formula; theory; valence band step from ZnO to BeTe [eV]; conduction band step from ZnO to BeTe [eV]
F-43m BeTe(110) on P63mc ZnO(11-20); r2SCAN+rVV10 with HSE06 band edges; 2.28; 2.14